First-principles data

r2SCAN predicts that Zn2TeS in I-42d (temperature: 300) has a c-axis lattice thermal conductivity at 300 K from the Boltzmann transport equation with r2SCAN of 14.56 W/mK.

r2SCAN predicts that BaSiO3 in P-1 (temperature: 300) has a c-axis lattice thermal conductivity at 300 K from the Boltzmann transport equation with r2SCAN of 1.15 W/mK.

r²SCAN+rVV10 predicts that ZrSnSe4 in P-3m1 (temperature: 300) has a c-axis lattice thermal conductivity at 300 K from the Boltzmann transport equation with r2SCAN of 1.29 W/mK.

r2SCAN predicts that TiGe7O16 in Cmmm (temperature: 300) has a c-axis lattice thermal conductivity at 300 K from the Boltzmann transport equation with r2SCAN of 30.19 W/mK.

r2SCAN predicts that Al2Si2O7 in C2/c (temperature: 300) has a c-axis lattice thermal conductivity at 300 K from the Boltzmann transport equation with r2SCAN of 23.39 W/mK.

r2SCAN gives Mg2ZnTe3 in Cmc21 (temperature: 300) a c-axis lattice thermal conductivity at 300 K from the Boltzmann transport equation with r2SCAN of 10.81 W/mK.

r2SCAN gives MgSc2O4 in Fd-3m (temperature: 300, grain: 1000) a c-axis lattice thermal conductivity at 300 K from the Boltzmann transport equation with r2SCAN of 23.01 W/mK.

r²SCAN+rVV10 gives Mo3Te2Se4 in C2/c (temperature: 300) a c-axis lattice thermal conductivity at 300 K from the Boltzmann transport equation with r2SCAN of 2.02 W/mK.